BaPtTlSn<sub>2</sub> in #44
functional: HSE
unit cell volume: 276.3 Å³
number of atoms in the cell: 10

Ba2InSbSe5 in Cmc21
functional: r2SCAN+rVV10
unit-cell volume: 1077 Å³
number of formula units Z: 4